Formula; Space group; System; Theory; Result
MgCrP2O7; P-1; -; r²SCAN+U; magnetization M 0.00 μ_B/atom
InBi₃S₆; R3m; point defect V_Bi, 3a (0, 0, 0); HSE06; "E(3+/3-) - E_VBM 0.89 eV; E_CBM - E(3+/3-) 0.57 eV"
ordered Sr₀.₅Ca₀.₅Au; Amm2; -; r2SCAN; "avg. Bader charge (Sr) 1.36 e; avg. Bader charge (Ca) 1.40 e; avg. Bader charge (Au) -1.38 e"
antimony (Sb); Pmma; -; r²SCAN+rVV10; "lightness (L*) 94; colour parameter a* 0.00; b* value -1; C* 1"